Computed values

According to r2SCAN+rVV10, GeSbSe4 (R-3m) has a cell volume V (hexagonal axes) of 487.3 Å³, a number of formula units Z of 3 and a volume per atom of 27.07 Å³. According to r2SCAN+D4, GeSiH6Br2 (Pmc21, #26) has a unit cell volume of 352.2 Å³ and a number of formula units Z of 2. According to DFT-HSE06, Y3SbO6 (C2/c) has a cell volume of 1207 Å³, a number of atoms in the cell of 80 and a volume per atom of 15.09 Å³. According to DFT-PBEsol, Tm2OsTe (P63/mmc, #194) has a conventional cell volume (8 atoms) of 197.0 Å³ and a volume per atom of 24.62 Å³. According to DFT-r2SCAN, In3SeS3 (I-43m, #217) has a unit cell volume (Z = 8) of 1303 Å³. At the SevenNet-l3i5 (machine-learned potential) level, ThCu2P2 (P-3m1) shows a cell volume (Z = 1) of 90.71 Å³. At the BEEF-vdW level, Mg4Zn2In (R-3m, #166) shows a volume of the conventional unit cell (hexagonal axes, Z = 3) of 457.7 Å³. According to WC, Al2AsSb (P4/mmm) has a volume of the conventional unit cell of 85.10 Å³ and a number of atoms in the cell of 4. At the DFT-r2SCAN level, Fe3Pt4Ag (P4/mmm) shows a unit-cell volume of 115.8 Å³ and a number of atoms in the cell of 8. At the DFT-PBEsol level, InAl5N6 (Cm, #8) shows a unit cell volume (24 atoms) of 269.5 Å³. At the PBE+D3(BJ) level, Mo3ReS8 (P-6m2, #187) shows a unit cell volume (12 atoms) of 205.2 Å³. According to DFT-r2SCAN, MgHfO3 (R-3, #148) has a cell volume V (hexagonal axes, Z = 6) of 343.9 Å³ and a volume per atom of 11.46 Å³. According to DFT-r2SCAN, HfNi9Ga2 (P4/mmm, #123) has a unit cell volume (Z = 1) of 138.8 Å³. At the DFT-PBEsol level, Al2CO (I-42d, #122) shows a unit cell volume of 179.5 Å³ and a number of formula units Z of 4. According to EAM (force field), TaPd3 (P21/m, #11) has a unit cell volume (Z = 4) of 255.3 Å³. At the DFT-r2SCAN level, MgPt6Sb (P4/mmm) shows a cell volume of 126.6 Å³, a number of atoms in the cell of 8 and a volume per atom of 15.83 Å³. At the DFT-r2SCAN level, monoclinic MoO2 (P21/c, #14) shows a cell volume of 131.4 Å³ and a number of atoms in the cell of 12. According to r2SCAN+rVV10, Sc2Zr4O2Se9 (C2/m, #12) has a volume of the unit cell of 793.9 Å³, a number of formula units Z of 2 and a volume per atom of 23.35 Å³. According to MACE-MPA-0 (machine-learned potential), Cd3ZnS2Se2 (P3m1, #156) has a volume of the unit cell of 212.6 Å³ and a number of atoms in the cell of 8. According to DFT-r2SCAN, In (Pm-3m, #221) has a cell volume (1 atom) of 27.93 Å³ and a volume per atom of 27.93 Å³. According to PET-OMat-S (machine-learned potential), Cr4ZnGa (P4/nmm, #129) (remark: not the ground state) has a volume of the unit cell of 153.9 Å³ and a number of formula units Z of 2. At the r2SCAN+rVV10 level, TlCuMgTe2 (I-4m2, #119) shows a volume of the conventional unit cell of 275.0 Å³ and a number of atoms in the cell of 10. According to PET-OMat-S (machine-learned potential), Mo6C5 (C2/m, #12) has a unit cell volume of 250.2 Å³, a number of formula units Z of 2 and a volume per atom of 11.38 Å³. According to r2SCAN+D4, GeClF (Pnma, #62) has a volume of the conventional unit cell of 250.6 Å³, a number of formula units Z of 4 and a volume per atom of 20.88 Å³. At the r2SCAN+rVV10 level, FrLaS2 (R-3m, #166) shows a volume of the unit cell (hexagonal axes) of 397.7 Å³ and a number of atoms in the cell of 12. At the r2SCAN+rVV10 level, PdSiSe3 (C2/m, #12) shows a volume of the unit cell (20 atoms) of 477.6 Å³ and a volume per atom of 23.88 Å³. According to DFT-PBEsol, TaRh2Al (P4/mmm) has a unit-cell volume (Z = 1) of 56.99 Å³. At the DFT-PBE level, Hf3W2Os3 (P63/mcm, #193) shows a volume of the unit cell (Z = 2) of 284.0 Å³. At the DFT-PBE level, ScNiBe2 (C2/m, #12) shows a unit-cell volume (Z = 6) of 287.5 Å³. At the DFT-PBE level, Co3Ni5Ge5Si3 (Pm) shows a unit-cell volume of 207.5 Å³ and a number of formula units Z of 1. According to DFT-r2SCAN, fcc Hg has a unit cell volume of 110.1 Å³ and a number of atoms in the cell of 4. At the r2SCAN+rVV10 level, GeSi7C8 (R3m, #160) shows a cell volume (hexagonal axes) of 503.7 Å³, a number of formula units Z of 3 and a volume per atom of 10.49 Å³.